{"formula": "La2Mg4RhCu", "sg": "Amm2", "xc": "DFT-r2SCAN", "EFG tensor eigenvalue Vzz for Rh [×10²¹ V/m²]": 14.7, "asymmetry parameter η of the Rh EFG tensor": 0.57, "EFG tensor eigenvalue Vzz for Cu [×10²¹ V/m²]": 5.77, "asymmetry parameter η of the Cu EFG tensor": 0.29, "unsigned quadrupole coupling constant (QCC) of Cu [MHz]": 30.7, "position of the highest-frequency peak in the copper NQR spectrum [MHz]": 15.6}
{"formula": "CaAl2Si3O10·3H2O", "sg": "Cc", "xc": "DFT-r2SCAN", "EFG tensor eigenvalue Vzz for Ca [×10²¹ V/m²]": 1.55, "asymmetry parameter η of the Ca EFG tensor": 0.96, "unsigned quadrupole coupling constant (QCC) of Ca [MHz]": 1.53, "position of the highest-frequency peak in the calcium NQR spectrum [MHz]": 0.296}
{"formula": "CuBS2", "sg": "P21", "xc": "DFT-r2SCAN", "EFG tensor eigenvalue Vzz for Cu [×10²¹ V/m²]": 3.80, "asymmetry parameter η of the Cu EFG tensor": 0.84, "unsigned quadrupole coupling constant (QCC) of Cu [MHz]": 20.2, "position of the highest-frequency peak in the copper NQR spectrum [MHz]": 11.2, "EFG tensor eigenvalue Vzz for B [×10²¹ V/m²]": 1.93, "asymmetry parameter η of the B EFG tensor": 0.36}
{"formula": "La2YbS4", "sg": "I-42d", "xc": "DFT-r2SCAN", "EFG tensor eigenvalue Vzz for La [×10²¹ V/m²]": 7.00, "asymmetry parameter η of the La EFG tensor": 0.22, "unsigned quadrupole coupling constant (QCC) of La [MHz]": 34.9, "position of the highest-frequency peak in the lanthanum NQR spectrum [MHz]": 7.43, "EFG tensor eigenvalue Vzz for S [×10²¹ V/m²]": -1.56, "asymmetry parameter η of the S EFG tensor": 0.84}
{"formula": "Cu6SnO8", "sg": "Fm-3m", "xc": "r2SCAN+U", "EFG tensor eigenvalue Vzz for O [×10²¹ V/m²]": -3.24, "asymmetry parameter η of the O EFG tensor": 0.42, "unsigned quadrupole coupling constant (QCC) of O [MHz]": 2.01, "position of the highest-frequency peak in the oxygen NQR spectrum [MHz]": 0.582}
{"formula": "SrPu2Se4", "sg": "Cmcm", "xc": "r2SCAN+rVV10", "EFG tensor eigenvalue Vzz for Sr [×10²¹ V/m²]": 5.24, "asymmetry parameter η of the Sr EFG tensor": 0.37, "unsigned quadrupole coupling constant (QCC) of Sr [MHz]": 38.7, "position of the highest-frequency peak in the strontium NQR spectrum [MHz]": 6.37}
{"formula": "AuSb2O6", "sg": "P21/c", "xc": "DFT-r2SCAN", "EFG tensor eigenvalue Vzz for Sb [×10²¹ V/m²]": 6.62, "asymmetry parameter η of the Sb EFG tensor": 0.45, "unsigned quadrupole coupling constant (QCC) of Sb [MHz]": 86.9, "position of the highest-frequency peak in the antimony NQR spectrum [MHz]": 25.1}
{"formula": "GaSn2Sb", "sg": "I-42d", "xc": "r2SCAN+rVV10", "EFG tensor eigenvalue Vzz for Ga [×10²¹ V/m²]": -0.63, "asymmetry parameter η of the Ga EFG tensor": 0.00, "unsigned quadrupole coupling constant (QCC) of Ga [MHz]": 2.62, "position of the highest-frequency peak in the gallium NQR spectrum [MHz]": 1.31, "EFG tensor eigenvalue Vzz for Sn [×10²¹ V/m²]": -23.3, "asymmetry parameter η of the Sn EFG tensor": 0.56}